* MgIn4 (space group I4/m, #87): r2SCAN formation energy -0.05 eV/atom
* ZnC2O4 (space group P21/c), F on O's site, site 4e at 0.2 0.2 0.82: r²SCAN with HSE06 band edges (remark: further charges may be stable) number of unpaired electrons in the +1 charge state 0.00, number of unpaired electrons in the 0 charge state 1, number of unpaired electrons in the -1 charge state 0.00
* NaSH (space group P2_1/m, #11): r2SCAN energy above hull (E_hull) 0.0 meV per atom, cohesive energy E_c 2.93 eV/atom, density 1.83 g/cm^3 [measured: NaSH (R-3m): density = 1.79 g/cm³ (298 K)]
* Ir2PdGa3 (space group P4/mmm, #123): r2SCAN real relative permittivity (n² − k²) at 633 nm -2.7, imaginary part of the dielectric function at 633 nm 13